wurtzite-stannite copper zinc silicon selenide
functional: r2SCAN
percentage change in lattice constant a for a volume change of 1%: 0.36
percent change in lattice parameter b per 1% change in volume: 0.35
percent c-axis strain at 1% volumetric strain: 0.29

WPd$_2$ in No. 71
functional: PBEsol
modulus of rigidity: 123 GPa
Young modulus: 321 GPa

Al$_6$WO$_{12}$ in No. 148
functional: HSE06
computed smallest direct gap: 4.51 eV
computed SOC-corrected band gap: 4.15 eV
density: 5.31 g/cc
signed distance to the hull of all other phases (positive above): 40 meV atom⁻¹

AlB2-type uranium diboride
functional: LAK
a: 3.111 Å
c-axis lattice parameter: 4.088 Å
measured: a = 3.131, c = 3.987 Å (AlB2 type)

Li$_2$ReBr$_4$Cl$_2$ in No. 2
functional: rVV10
remark: not the ground state; doubtful
electron band mass: 1.87 mₑ

TiAg4 in I4/m
functional: r2SCAN
PDOS(E$_F$) of titanium 3d orbitals per eV per atom of Ti: 0.98
PDOS(E$_F$) of silver 4d orbitals per eV per atom of Ag: 0.031

BaGaSnSb$_3$(010) in No. 11, 4.5 Å film
functional: HSE06
computed minimum direct band gap: 1.088 eV

Gd$_x$Ca$_{1-x}$TiO$_3$ (x = 0.25) in No. 62, disordered solid solution
functional: r²SCAN+U
E$_{form}$: -3.48 eV/atom

TlVW$_2$O$_8$ in No. 164
functional: r²SCAN+U shifted to the HSE06 gap
n(E ⊥ c) at 589 nm: 1.94
index of refraction along c at a wavelength of 589 nm: 1.96

BaSr$_2$Nb$_4$O$_8$Te in No. 11, temperature: 300
functional: r2SCAN
lattice thermal conductivity along the c axis at 300 K (BTE, r2SCAN): 1.43 W m-1 K-1

NbPd$_6$Sb in No. 123
functional: r2SCAN
density of states at the Fermi level: 0.60 per eV per atom

K4UO5 in P-1, electrons
functional: r²SCAN + SOC
remark: The electrons are so heavy that they may hop rather than move in bands, which the calculation assumes
Seebeck coefficient at 900 K and a carrier concentration of 1e+18 cm⁻³: -769 μV/K
Seebeck coefficient at 900 K and a carrier concentration of 1e+19 cm⁻³: -570 μV/K
Seebeck coefficient at 900 K and a carrier concentration of 1e+20 cm⁻³: -371 μV/K
Seebeck coefficient at 900 K and a carrier concentration of 1e+21 cm⁻³: -164 μV/K